Calculated properties

Calculations on 2H-silver cobalt oxide (P6<sub>3</sub>/mmc) with PET-OMat-S+D3(BJ) (machine-learned potential) yield a volume of the conventional unit cell of 87.04 Å³ and a number of formula units Z of 2.

With DFT (PBEsol), we obtain for tetragonal Cu2 Nb1 Ti1 (P4/mmm) a conventional cell volume of 56.13 Å³ and a number of atoms in the cell of 4.

With DFT (PBE), we obtain for Cu2SnSiO4 (P-3m1) a cell volume of 105.3 Å³ and a number of formula units Z of 1.

With DFT (r2SCAN), we obtain for cubic N11 P6 Rb3 (P4<sub>1</sub>32) a cell volume V (Z = 4) of 1166 Å³.

With DFT (r2SCAN), we obtain for rhombohedral Ni3 Pd2 (R-3m) a cell volume V (hexagonal axes) of 187.8 Å³ and a number of atoms in the cell of 15.

With r2SCAN+rVV10, we obtain for orthorhombic Cu1 Nb3 (Cmmm) a cell volume of 130.6 Å³ and a number of atoms in the cell of 8.

With r2SCAN+D3(BJ), we obtain for BiRhBr6 (C2) a unit cell volume (Z = 2) of 497.9 Å³.

With DFT (r2SCAN), we obtain for hexagonal B2 Co2 La1 Ni6 Y1 (P6/mmm) a unit-cell volume (Z = 1) of 151.4 Å³.

Calculations on MgP2O6 (C2/m) with DFT (PBEsol) yield a unit cell volume of 207.0 Å³ and a number of formula units Z of 2.

With hybrid DFT (HSE06), we obtain for hexagonal Co1 Ir1 Ta1 (P6<sub>3</sub>/mmc) a unit cell volume (6 atoms) of 81.81 Å³.

Calculations on monoclinic Sb3 Sr1 (C2/m) with DFT (r2SCAN) yield a conventional cell volume (16 atoms) of 547.4 Å³.

Calculations on tetragonal Ba1 Br4 Cs2 (I-42d) with DFT (r2SCAN) yield a volume of the conventional unit cell (Z = 4) of 1115 Å³.

With DFT (r2SCAN), we obtain for La3SnO2 (Fmmm) a unit cell volume of 570.2 Å³ and a number of formula units Z of 4.

Calculations on rhombohedral Cu4 K1 Sn2 (R-3m) with r2SCAN+rVV10 yield a conventional cell volume (hexagonal axes, 21 atoms) of 429.4 Å³.

With PET-OMat-S (machine-learned potential), we obtain for orthorhombic Cu1 Nb1 Pt1 W1 (Pmm2) a unit-cell volume (Z = 1) of 61.51 Å³.

With PET-OMAD-S (machine-learned potential), we obtain for AuInSn2 (R3m) (remark: doubtful: it relaxed to a cell whose proportions differ from the given one's by over 8%) a volume of the conventional unit cell (hexagonal axes, Z = 3) of 306.0 Å³.